Simulation summary

In0.125Ga0.875As/In0.0625Al0.9375As0.9375Sb0.0625 heterojunction (substrate: GaAs0.9375P0.0625(001)) / HSE06 + spin-orbit coupling / conduction band lineup (In0.0625Al0.9375As0.9375Sb0.0625 measured from In0.125Ga0.875As): 0.222 eV / valence band lineup (In0.125Ga0.875As measured from In0.0625Al0.9375As0.9375Sb0.0625): 0.424 eV / computed band gap E_g of In0.125Ga0.875As: 1.097 eV / computed band gap E_g of In0.0625Al0.9375As0.9375Sb0.0625: 1.743 eV
Cd1 In2 Se4 (I-42m) / r2SCAN+rVV10 / formation energy: -0.7 eV per atom
Ba1 Pd2 Sn2 (P-1) / BEEF-vdW / average DOS within approximately ±0.4 eV of the Fermi level: 0.544 states/eV per atom
Ce3 La1 P6 Th2 (C2/m) / r2SCAN+rVV10 / formation energy: -1.8 eV per atom
Ge1 Sc2 Si1 Te6 (R3) / HSE06+D3(BJ) / computed electronic band gap: 1.0 eV
YAg2In4 (P4/mmm) / PET-MAD-S 1.6 (machine-learned potential) / formation energy: -0.3 eV per atom
Pr2Bi (I4/mmm) / r2SCAN+rVV10 / interband ε_2 at 0.5 eV: 35 / interband ε_2 at 0.75 eV: 24 / interband ε_2 at 1 eV: 23 / interband ε_2 at 1.25 eV: 17 / interband ε_2 at 1.5 eV: 15 / interband ε_2 at 2 eV: 13
Mg2 Ni3 Sn1 (P6_3/mmc), 119Sn Mössbauer spectrum / r²SCAN / Sn IS vs. CaSnO3 or SnO2: 1.65 mm/s / QS(Sn): 1.21 mm/s / V_zz at the Sn nucleus: -14.6 ×10²¹ V/m² / η of the EFG at Sn: 0.00
Sb2Te2Se (Immm) / PBEsol+D3(BJ) / formation energy: -0.1 eV per atom
Ga1 V1 Zn1 (P4/nmm) / r²SCAN / per-atom electron population of the occupied Ga(4p) states: 2.8 / band center ε_4p − E_F of occupied Ga states: -3.51 eV
Mo1 Ta3 (Immm), with the lattice vectors of Zr3Mo / HSE / computed electronic band gap: 0.0 eV
Si0.53125Ge0.46875/Si0.125Ge0.875 on Si0.0625Ge0.9375(001) / HSE06 + spin-orbit coupling / conduction band lineup (Si0.125Ge0.875 measured from Si0.53125Ge0.46875): 0.375 eV / valence band lineup (Si0.53125Ge0.46875 measured from Si0.125Ge0.875): -0.231 eV / computed band gap E_g of Si0.53125Ge0.46875: 0.690 eV / computed band gap E_g of Si0.125Ge0.875: 0.834 eV
Ga2 Hf1 Pd4 Zr1 (P-6m2) / r²SCAN / partial DOS of Hf 5d states at E_F per eV and Hf atom: 0.90 / partial DOS of Zr 4d states at E_F per eV and Zr atom: 1.07 / partial DOS of Pd 4d states at E_F per eV and Pd atom: 0.17 / partial DOS of Ga 4s states at E_F per eV and Ga atom: 0.027 / partial DOS of Ga 4p states at E_F per eV and Ga atom: 0.68
Cl2 Hg2 O2 Sr1 (P2_1/c), Li substituting for Hg, reduced coordinates (0.4, 0.67, 0.37), position 4e / r2SCAN with HSE06 band edges / emission linewidth at room temperature for electron capture by the 0 charge state: 0.59 eV
CsTlO2 (R-3m) / DFT-LDA (remark: without LO-TO splitting) / ω_max(Γ): 415 cm-1
BaAcAsTe (R3m) / r2SCAN+rVV10 shifted to the HSE06 gap / computed onset–gap separation (E_onset − E_gap): 0.21 eV / absorption threshold for vertical transitions at α = 10 μm⁻¹: 1.95 eV / α at 589 nm (direct transitions only): 12 per μm / limiting efficiency of a 0.5-micrometre-thick solar cell based on the direct absorption spectrum: 25.1 %
Ba1 Fe1 O5 Sr2 (Immm), ferromagnetic (001) planes stacked antiferromagnetically / WC / average DOS within approximately ±0.4 eV of the Fermi level: 0.322 states/eV per atom / maximum spin magnetic moment on a single atom: 2.387 Bohr magnetons
La2Ag3AuZn4 (P-4m2) / r²SCAN / average Bader volume per La atom: 23.7 Å³ / average Bader volume per Ag atom: 23.0 Å³ / average Bader volume per Au atom: 25.4 Å³ / average Bader volume per Zn atom: 16.8 Å³
Rh1 Sb5 Zr10 (I422) / r²SCAN / DOS at the Fermi level (SOC included): 0.65 per eV per atom
Cu1 Rh2 (P-3m1) / r²SCAN / shear modulus: 110 GPa / tensile modulus: 286 GPa
Mg1 Pt1 Zn3 (Cmcm) / r²SCAN / interband ε_2 at 0.5 eV: 72 / interband ε_2 at 0.75 eV: 64 / interband ε_2 at 1 eV: 51 / interband ε_2 at 1.25 eV: 38 / interband ε_2 at 1.5 eV: 24 / interband ε_2 at 2 eV: 17
C18H28CuF2N4O6 (P-1) / r2SCAN+rVV10 / V_zz at the Cu nucleus: -8.30 ×10²¹ V/m² / η of the EFG at Cu: 0.14 / magnitude of e²qQ/h at the Cu site: 44.2 MHz / highest Cu NQR frequency: 22.1 MHz / V_zz at the F nucleus: 27.2 ×10²¹ V/m² / η of the EFG at F: 0.19
As1 Hg1 In1 Se1 (R3m), Nd substituting for Hg, Δμ at the growth limit of lowest defect ΔH_f / r2SCAN+rVV10 with HSE06 band edges / defect formation enthalpy with the Fermi energy at midgap: 1.19 eV
H2 Mg3 O10 S2 (P4_32_12) / r²SCAN / average Bader charge of Mg: 1.78 e / average Bader charge of H: 0.58 e / average Bader charge of S: 4.15 e / average Bader charge of O: -1.48 e
Ba8 N7 Ni6 (C2/c) / r2SCAN shifted to the HSE06 gap / computed onset–gap separation (E_onset − E_gap): 0.00 eV / absorption threshold for vertical transitions at α = 10 μm⁻¹: 0.81 eV / limiting efficiency of a 0.5-micrometre-thick solar cell based on the direct absorption spectrum: 25.7 %
Sr3LaAl3TaO12 (Cmmm) / HSE / largest sphere-integrated O moment magnitude: 0.19 Bohr magnetons
C2 P1 Sn1 Ti4 (P-6m2) / r²SCAN / interband ε_2 at 0.5 eV: 55 / interband ε_2 at 0.75 eV: 32 / interband ε_2 at 1 eV: 27 / interband ε_2 at 1.25 eV: 28 / interband ε_2 at 1.5 eV: 31 / interband ε_2 at 2 eV: 19
CuTeSe4 (P2/c) / r2SCAN+rVV10 / shortest Se–Se distance: 2.35 Å / NN Cu–Se separation: 2.38 Å / NN Te–Se separation: 2.81 Å
Br8 Na6 Tl1 (Fm-3m) / r2SCAN+rVV10 / per-atom electron population of the occupied Tl(6s) states: 1.6 / band center ε_6s − E_F of occupied Tl states: -5.00 eV / per-atom electron population of the occupied Tl(6p) states: 1.2 / per-atom electron population of the occupied Br(4p) states: 5.6 / band center ε_4p − E_F of occupied Br states: -2.59 eV
ordered WSe0.5Te1.5 (P-3m1), P substituting for Se, 1 out of 8 / r2SCAN+rVV10 (remark: doubtful: the moment doesn't fit the electron count, so bands are partly filled on this k-mesh) / M_tot per cell: 0.556 Bohr magnetons / maximum spin magnetic moment on a single atom: 0.112 Bohr magnetons
SrAg2SnSi (I4mm) / r²SCAN / interband ε_2 at 3 eV: 13 / interband ε_2 at 5 eV: 6.4
Cu3 Mo4 O12 (R-3) / r2SCAN+U / stiffness coefficient c11: 341 GPa / stiffness coefficient c12: 148 GPa / stiffness coefficient c13: 170 GPa / stiffness coefficient c33: 338 GPa / stiffness coefficient c44: 127 GPa / stiffness coefficient c14: -37.3 GPa